Computed values

γ-AgI(110) covered by tetragonal InGaSb2(100) [zincblende (110)] / r2SCAN+rVV10 (remark: not checked against measurements) / VBM of InGaSb2 relative to AgI 0.87 eV / CBM of InGaSb2 relative to AgI -0.83 eV
Ho4NiGa12 (space group Im-3m) / r²SCAN / energy width of the hyperbolic regime 0.00 eV / CIELAB chroma 1 / lightness L* 85 / red–green coordinate a* -1 / yellowness (b*) 0.0 / smallest principal value of ħω_p 3.50 eV
ZnBeSe2 (space group Pna21, #33) / r2SCAN+rVV10 / crystal density 4.93 g/cc / decomposition energy ΔEd (compound minus competing phases) 12 meV atom⁻¹ / E_coh 3.62 eV per atom
MgPtCuGa (space group F-43m, #216) / optPBE-vdW / lowest zone-centre optic mode frequency (negative when imaginary) 87.41 cm-1
Sr2ZrSnO6 (space group Fm-3m), (210) surface, ending in half a plane of Sr2O2 over ZrSnO4 / r²SCAN / depth of empty surface states below the conduction band minimum 1.65 eV / mean in-plane tensile surface stress 1.8 N/m
BaGa2Se2Te2 (space group Cccm) / r2SCAN+SOC / E_form -1.1 eV per atom
Na2Sr3ZrO6 (space group C2/m, #12) / r²SCAN / main component Vzz of the EFG tensor at Na 1.03 ×10²¹ V/m² / EFG asymmetry parameter η at the Na site 0.07 / magnitude of e²qQ/h at the Na site 2.59 MHz / frequency of the uppermost Na NQR line 1.30 MHz / main component Vzz of the EFG tensor at Zr -1.03 ×10²¹ V/m² / EFG asymmetry parameter η at the Zr site 0.56
wurtzite ZnO (space group P63mc, #186), defect pair of a fluorine-on-oxygen substitution and a nitrogen-on-oxygen substitution / HSE (remark: F_O–N_O(+5) has rearranged away from the named sites; F_O–N_O(+5) may not be converged) / metastable transition level ε(4+/5+) measured from the VBM 0.08 eV / metastable transition level ε(4+/5+) measured down from the CBM 2.45 eV
monoclinic Ga2O3, defect pair of a zirconium-on-gallium substitution and interstitial oxygen / PBE0 / E_bind for Zr_{Ga}⁺ + O_{i}⁺ ⇌ (Zr_{Ga}-O_{i})²⁺ (positive if bound) -0.13 eV / E_bind for Zr_{Ga}⁺ + O_{i}⁰ ⇌ (Zr_{Ga}-O_{i})⁺ (positive if bound) 0.45 eV / E_bind for Zr_{Ga}⁺ + O_{i}²⁻ ⇌ (Zr_{Ga}-O_{i})⁻ (positive if bound) 2.19 eV
BePtSe3 (space group P3m1, #156) / r2SCAN+rVV10 / magnetization M 0.0 μB per atom
CaLa6Te8 (space group I4/mmm, #139), neutral vacancy on the lanthanum sublattice, 30-atom cell / GGA-PBEsol (remark: doubtful) / density of states within about 0.4 eV of the Fermi energy 0.324 states/eV per atom
HfZrMoAu (space group P4mm, #99) / r²SCAN / elastic stiffness constant C11 244 GPa / elastic stiffness constant C12 123 GPa / elastic stiffness constant C13 114 GPa / elastic stiffness constant C33 201 GPa / elastic stiffness constant C44 41.4 GPa / elastic stiffness constant C66 37.4 GPa
anatase (TiO2), fluorine interstitial, in the growth that favours it most / r2SCAN with HSE06 band edges / formation energy at the VBM for charge state +1 0.22 eV / formation energy at the VBM for charge state 0 3.13 eV / formation energy at the VBM for charge state -1 4.59 eV
AuSF (space group C2/m, #12) / SCAN+rVV10 (remark: doubtful: it includes the strain energy of another functional's geometry) / E_form -0.5 eV per atom
NdRhZn (space group Pnma) / r²SCAN / nearest-neighbour Rh–Zn distance 2.62 angstrom / nearest-neighbour Nd–Rh distance 2.85 angstrom
TiVO3 (space group R-3, #148) / r2SCAN+U / centroid of the Ti-projected phonon DOS 306 cm-1 / centroid of the V-projected phonon DOS 259 cm-1 / centroid of the O-projected phonon DOS 441 cm-1
BaCaBi (space group P4/nmm, #129) / r2SCAN+rVV10 / nearest-neighbour Ca–Bi distance 3.37 angstrom / nearest-neighbour Ba–Bi distance 3.68 angstrom
NbO(PO4) (space group P4/n) / G0W0 with spin-orbit coupling / theoretical VBM–CBM gap 5.7 eV
Ir4Zn2GaAl (space group P4/mmm) / GGA-PBEsol / B0 245 GPa
rhombohedral B6P(10-11) covered by cubic LiCl(100) / r2SCAN+rVV10 with HSE06 band edges / VBM of LiCl relative to B6P -3.76 eV / CBM of LiCl relative to B6P 0.932 eV
Nb6GaSb (space group Pm-3, #200) / r²SCAN / main component Vzz of the EFG tensor at Nb 7.12 ×10²¹ V/m² / EFG asymmetry parameter η at the Nb site 0.36 / magnitude of e²qQ/h at the Nb site 55.1 MHz / frequency of the uppermost Nb NQR line 9.08 MHz / main component Vzz of the EFG tensor at Ga 0.00 ×10²¹ V/m² / main component Vzz of the EFG tensor at Sb 0.00 ×10²¹ V/m²
Ca3Al2Sb4 (space group Pnnm) / r2SCAN+rVV10 / B0 44 GPa
Hf6InBi (space group Pm-3, #200) / r²SCAN / magnetization M 0.1 μB per atom
RuGa3 (space group P42/mnm, #136), silicon-on-gallium substitution, site 8j at 0.35 0.35 0.27, in the growth that favours it most / r2SCAN with HSE06 band edges (remark: further charges may be stable) / formation energy ΔEf with the Fermi level at the center of the bandgap 0.30 eV
Zn2(SeO4)(TeO3) (space group P21, #4) / r²SCAN / electronic dielectric constant 3.49 / ionic permittivity 6.45 / n 1.87 / birefringence magnitude 0.075 / sub-bandgap reflectance 0.092 / electronic contribution to the polarizability 16.2 Å³ per formula unit
VSiAs (space group P4/nmm, #129) / r²SCAN / mean net atomic charge of V from Bader analysis 1.03 e / mean net atomic charge of Si from Bader analysis -0.37 e / mean net atomic charge of As from Bader analysis -0.67 e
ordered GaAs0.25P0.75 (space group P-43m, #215), phosphorus-on-arsenic antisite, in the growth that favours it most / r2SCAN with HSE06 band edges / formation energy ΔEf with the Fermi level at the center of the bandgap -0.01 eV
HfScAg8 (space group P4/m, #83) / GGA-PBEsol / B0 124 GPa
WFe4Ni15 (space group P4/mmm, #123) / r²SCAN / Fe-projected spin moment magnitude from a calculation with spin-orbit coupling 3.23 Bohr magnetons
ZrNbAs (space group I4/mmm), +1.6% biaxial strain in the (001) plane, other dimensions held / PET-OMAD-S (machine-learned potential) / lowest zone-centre optic mode frequency (negative when imaginary) 88.59 cm-1
Ca2RhCu (space group P21/m, #11) / r²SCAN / position of the reflectivity dip 440 nm / reflectance at the dip 46 %
Ba2Si (space group Pnma, #62), lithium interstitial / HSE / transition level ε(0/+) measured from the VBM 0.30 eV / transition level ε(0/+) measured down from the CBM 0.00 eV